crystal	symmetry	functional	result
SrPTe3	P21/c	r²SCAN+rVV10 shifted to the HSE06 gap	calculated onset above band gap 0.14 eV; onset of direct absorption at 10 per μm 2.21 eV; direct absorption at 589 nm 6.7 per μm; efficiency of an ideal solar cell 0.5 μm thick by direct absorption 21.3 %
Be2SrRb2H8	R-3m	r²SCAN+rVV10	mean Bader basin volume (Rb) 24.5 Å³; mean Bader basin volume (Sr) 19.4 Å³; mean Bader basin volume (Be) 2.2 Å³; mean Bader basin volume (H) 12.5 Å³
Au5LiSi	P4/mmm	G0W0@r²SCAN	lifetime of electrons at 2 eV by G0W0 14.4 fs; inelastic mean free path of electrons at 2 eV by G0W0 15.8 nm; inelastic mean free path of electrons at 5 eV by G0W0 3.0 nm; lifetime of holes at 2 eV by G0W0 14.4 fs; inelastic mean free path of holes at 2 eV by G0W0 10.9 nm
Ni2CuCaBa2F14	C2/c	r²SCAN+U	field gradient Vzz (Ba) 4.64 ×10²¹ V/m²; field gradient's asymmetry (Ba) 0.11; quadrupole coupling size (Ba) 26.5 MHz; highest NQR line (Ba) 13.3 MHz; field gradient Vzz (Ca) -2.26 ×10²¹ V/m²; field gradient's asymmetry (Ca) 0.77